Computed values

intermetallic V$_5$Fe [Cmmm] / r2SCAN / mean Bader basin volume (V) 12.0 Å³ / mean Bader basin volume (Fe) 15.7 Å³
La$_4$GeSbS$_2$ [P2/m] / r2SCAN+rVV10 / mean Bader basin volume (La) 23.6 Å³ / mean Bader basin volume (Ge) 36.5 Å³ / mean Bader basin volume (Sb) 40.8 Å³ / mean Bader basin volume (S) 30.6 Å³